In2SrBa2 (space group #12) by DFT-r2SCAN => resistivity times mean free path along worst axis 56.7 ×10⁻¹⁶ Ω m²
Sn9Eu5Li6 (space group #63) by DFT-r2SCAN => resistivity times mean free path along worst axis 182 ×10⁻¹⁶ Ω m², spin polarisation of current -16 %
CuBa4 (space group #87) by DFT-r2SCAN => resistivity times mean free path along worst axis 73.1 ×10⁻¹⁶ Ω m²
CaY2AgAu2Al3 (space group Amm2) by DFT-r2SCAN => resistivity times mean free path along worst axis 21.0 ×10⁻¹⁶ Ω m²